Tl3Y2SbS6 in C2/m | HSE06 | theoretical band gap 1.45 eV